Computed values

- ZrRu2IrB (space group P4/mmm, No. 123): r2SCAN energy above hull 0.0 meV/atom, cohesive energy 6.95 eV/atom, states at Fermi level 0.27 per eV per atom, unenhanced Sommerfeld coefficient 3.20 mJ/(mol K²), density 11.87 g/cm³, formation energy with spin-orbit coupling -0.626 eV/atom
- CoAl6Ge2 (space group P-62m): r2SCAN energy above hull 65 meV/atom, cohesive energy 3.89 eV/atom, states at Fermi level 0.17 per eV per atom, unenhanced Sommerfeld coefficient 3.60 mJ/(mol K²), density 4.29 g/cm³